Computed values

LiInGeS4 [I-4] | r2SCAN | unit-cell volume 334.5 Å³ | number of formula units Z 2